r2SCAN+rVV10 gives Pt (110) on top of Hf5Si3 (10-10) an ideal work of separation (W_sep) of 6.14 J/m2, a minimum distance across the interface d_min of 2.37 Å and a Φ(Pt) − Φ(Hf5Si3) of 1.65 eV.

r2SCAN+rVV10 predicts that Bi2Pb2Se5 [#164] has a crystal density of 7.82 g/cm^3, a signed distance to the hull of all other phases (positive above) of 3 meV per atom and a crystal binding energy relative to isolated atoms of 3.29 eV per atom.

r2SCAN+D3(BJ) gives AgAuS [#46] (P1 order with 50% unlike pairs) a CBM effective mass of 0.13 m_0.

r2SCAN+D4 gives As4S3Se2 [#15] a layer exfoliation energy of 17.0 meV/Å² and a non-dispersion part of the exfoliation energy of 6.95 meV/Å².